r²SCAN+U predicts that O8 Pa1 Ru1 V2 (Cmmm) has an absolute value of the spin moment μ$_S$ at the Ru site (SOC included) of 0.61 μ_B and an absolute value of the spin moment μ$_S$ at the V site (SOC included) of 0.82 μ_B.
r²SCAN gives LuPu2O4 (Fd-3m) an absolute value of the spin moment μ$_S$ at the Pu site (SOC included) of 4.42 μ_B and a net spin moment μ$_S$ from a spin-orbit calculation of 10.70 μB per formula unit.
r²SCAN gives Li2La3CmSb2O12 (P1) a Cm spin moment magnitude (with SOC) of 6.24 μ_B and a net spin moment μ$_S$ from a spin-orbit calculation of 6.84 μB per formula unit.
r²SCAN predicts that Cr4 Hf1 Sc1 (F222) has an absolute value of the spin moment μ$_S$ at the Cr site (SOC included) of 2.88 μ_B.
r²SCAN+rVV10 gives CmTe$_2$O$_5$Br (I4/mmm) a Cm spin moment magnitude (with SOC) of 6.44 μ_B.
r²SCAN gives HfFeSb (P-62m) an absolute value of the spin moment μ$_S$ at the Fe site (SOC included) of 2.37 μ_B.
r²SCAN gives Cl1 H3 Pu2 (P-3m1) an absolute value of the spin moment μ$_S$ at the Pu site (SOC included) of 4.49 μ_B.
r²SCAN gives C2 Pt1 Sc4 (Cmcm) an absolute value of the spin moment μ$_S$ at the Sc site (SOC included) of 0.10 μ_B and a net spin moment μ$_S$ from a spin-orbit calculation of 1.25 μB per formula unit.
r²SCAN predicts that Ce2 P6 Pu1 Th3 (C2/m) has an absolute value of the spin moment μ$_S$ at the Ce site (SOC included) of 0.89 μ_B, an absolute value of the spin moment μ$_S$ at the Pu site (SOC included) of 4.65 μ_B and a net spin moment μ$_S$ from a spin-orbit calculation of 3.24 μB per formula unit.
r²SCAN+U predicts that Bi1 Cr1 O5 Pa1 (C2/c) has an absolute value of the spin moment μ$_S$ at the Cr site (SOC included) of 2.85 μ_B.
r²SCAN predicts that As2 Ca1 Ta1 (R-3m) has an absolute value of the spin moment μ$_S$ at the Ta site (SOC included) of 0.28 μ_B.
r²SCAN+U predicts that Cs1 Ni1 O8 Os2 (P-1) has an absolute value of the spin moment μ$_S$ at the Ni site (SOC included) of 1.57 μ_B, an absolute value of the spin moment μ$_S$ at the Os site (SOC included) of 0.44 μ_B and a net spin moment μ$_S$ from a spin-orbit calculation of 0.93 μB per formula unit.
r²SCAN+U predicts that Ga3 I7 U1 (Cm) has an absolute value of the spin moment μ$_S$ at the U site (SOC included) of 1.99 μ_B and a net spin moment μ$_S$ from a spin-orbit calculation of 1.92 μB per formula unit.
r²SCAN predicts that Y12Fe6Sb (Im-3) has an absolute value of the spin moment μ$_S$ at the Fe site (SOC included) of 2.22 μ_B and a net spin moment μ$_S$ from a spin-orbit calculation of 9.03 μB per formula unit.
r²SCAN gives LiNpClF4 (C2/m) an absolute value of the spin moment μ$_S$ at the Np site (SOC included) of 2.40 μ_B and a net spin moment μ$_S$ from a spin-orbit calculation of 2.87 μB per formula unit.
r²SCAN predicts that Ce1 Fe1 Sb2 (C2/m) has an absolute value of the spin moment μ$_S$ at the Ce site (SOC included) of 0.86 μ_B, an absolute value of the spin moment μ$_S$ at the Fe site (SOC included) of 3.09 μ_B and a net spin moment μ$_S$ from a spin-orbit calculation of 2.21 μB per formula unit.